Compound  Symmetry  Theory  Result
C5H11NO  P21/c, monoclinic  r²SCAN+rVV10  electric field gradient Vzz at O -13.5 ×10²¹ V/m²; EFG asymmetry parameter η at the O site 0.52; O quadrupolar coupling magnitude 8.38 MHz; highest NQR transition frequency for O 2.40 MHz; electric field gradient Vzz at N -5.85 ×10²¹ V/m²; EFG asymmetry parameter η at the N site 0.35
Y2Nb2C3  C2/m, monoclinic  r2SCAN meta-GGA  electric field gradient Vzz at Y 2.91 ×10²¹ V/m²; EFG asymmetry parameter η at the Y site 0.73; electric field gradient Vzz at Nb -15.4 ×10²¹ V/m²; EFG asymmetry parameter η at the Nb site 0.69; Nb quadrupolar coupling magnitude 119 MHz; highest NQR transition frequency for Nb 19.1 MHz